First-principles data

orthorhombic Cu3SeS (Ama2) was studied in DFT-HSE06, where its calculated E_gap equals 0.0 eV.